DFT results

Q: What does PBE+U give for AgV2F7 (C2/c)?
A: The cell volume V (40 atoms) is 572.4 Å³.

Q: What does HSE06 give for monoclinic CuGaOS (P2_1/c)?
A: The cell volume V is 274.4 Å³ and the number of atoms in the cell is 16.

Q: What does r2SCAN give for monoclinic La(SeO4)F (C2/m)?
A: The cell volume V (Z = 4) is 478.0 Å³.

Task: estimate the PET-MAD-S 1.6 (machine-learned potential) result for CaMg2 (P63/mmc).
Answer: cell volume V 344.8 Å³ and number of atoms in the cell 12

Task: estimate the PBEsol result for trigonal GaInN2 (P3m1).
Answer: cell volume V 53.69 Å³ and number of formula units Z 1

Task: estimate the PBE+D3(BJ) result for orthorhombic antimony tritelluride (Pnma).
Answer: cell volume V (20 atoms) 633.1 Å³

Task: estimate the HSE06 result for monoclinic InAl3N2Sb2 (Cm).
Answer: cell volume V 328.6 Å³ and number of formula units Z 2

Task: estimate the r2SCAN result for BaCa2PAs (P4mm).
Answer: cell volume V (Z = 1) 181.5 Å³

Q: What does r2SCAN give for orthorhombic Cs2PdS2 (Immm)?
A: The cell volume V is 294.1 Å³, the number of atoms in the cell is 10 and the volume per atom is 29.41 Å³.

Q: What does r2SCAN give for Ba2Ta2O7 (Cmcm)?
A: The cell volume V (Z = 4) is 650.8 Å³.

Q: What does r2SCAN+SOC give for tetragonal Nb3In (P4/mmm)?
A: The cell volume V (Z = 1) is 75.39 Å³ and the volume per atom is 18.85 Å³.

Q: What does PBEsol give for rhombohedral ordered HfGa0.5Al1.5 (R-3m)?
A: The cell volume V (hexagonal axes, 18 atoms) is 300.6 Å³.

Task: estimate the SevenNet-l3i5 (machine-learned potential) result for orthorhombic FeNi3B4 (Amm2) (remark: doubtful: it relaxed to a cell whose proportions differ from the given one's by over 8%).
Answer: cell volume V (Z = 2) 130.2 Å³ and volume per atom 8.137 Å³

Q: What does r2SCAN+rVV10 give for triclinic Si7AsH7 (P1)?
A: The cell volume V (15 atoms) is 230.1 Å³.

Q: What does r2SCAN give for orthorhombic Y2CoC (Cmcm)?
A: The cell volume V is 302.6 Å³, the number of formula units Z is 4 and the volume per atom is 18.91 Å³.

Q: What does r2SCAN give for orthorhombic manganese tetraboride (Pnnm)?
A: The cell volume V is 72.00 Å³, the number of atoms in the cell is 10 and the volume per atom is 7.200 Å³.

Task: estimate the PET-OMAD-S (machine-learned potential) result for tetragonal Hf2ZrCN2 (I4/mmm).
Answer: cell volume V 141.6 Å³, number of formula units Z 2 and volume per atom 11.80 Å³

Task: estimate the r2SCAN result for tetragonal NaCuGe4Te5 (I-4).
Answer: cell volume V (Z = 2) 589.6 Å³

Q: What does LDA give for YZn (Fm-3m)?
A: The cell volume V (Z = 4) is 189.8 Å³.

Q: What does r2SCAN give for orthorhombic Y2ScInAlN5 (Imm2)?
A: The cell volume V (Z = 2) is 249.8 Å³ and the volume per atom is 12.49 Å³.

Task: estimate the HISS result for InS (I4/mcm).
Answer: cell volume V (16 atoms) 408.7 Å³

Task: estimate the r2SCAN result for rhombohedral ordered Sn0.3Ge0.3Si0.4 (R3m).
Answer: cell volume V (hexagonal axes, 30 atoms) 752.3 Å³

Q: What does r2SCAN+D3(BJ) give for tetragonal lithium chloride (I4/mmm)?
A: The cell volume V is 154.3 Å³ and the number of atoms in the cell is 8.

Q: What does PET-OMat-S (machine-learned potential) give for MgAl2S4 (Fd-3m)?
A: The cell volume V is 1074 Å³ and the number of formula units Z is 8.

Task: estimate the r2SCAN+U result for orthorhombic NaW2O6 (Cmcm).
Answer: cell volume V 449.6 Å³ and number of formula units Z 4

Task: estimate the revPBE+D3 result for monoclinic Ag2MoI4O14 (C2/c).
Answer: cell volume V 1252 Å³ and number of formula units Z 4

Task: estimate the r2SCAN result for orthorhombic CoAlB3O7(OH) (Fmm2).
Answer: cell volume V 793.0 Å³ and number of formula units Z 8

Q: What does HSE06+D3 give for rhombohedral silicon monotelluride (R3m)?
A: The cell volume V (hexagonal axes) is 138.2 Å³, the number of atoms in the cell is 6 and the volume per atom is 23.03 Å³.

Q: What does r2SCAN give for monoclinic Zr4TiN4 (C2/m)?
A: The cell volume V is 232.0 Å³, the number of formula units Z is 2 and the volume per atom is 12.89 Å³.

Task: estimate the PET-MAD-S 1.6 (machine-learned potential) result for hexagonal Sn4CdTe5 (P-6m2).
Answer: cell volume V 774.5 Å³ and number of formula units Z 2

Task: estimate the r2SCAN result for Rh4SnSb (Cmcm).
Answer: cell volume V (Z = 4) 382.1 Å³

Task: estimate the GFN1-xTB (tight binding) result for Ge3Si (P-4m2).
Answer: cell volume V 94.88 Å³ and number of atoms in the cell 4